First-principles data

DFT-HSE06 gives Ba2ZnTaO6 [Fm-3m] a calculated energy gap for one spin direction of 6.10 eV.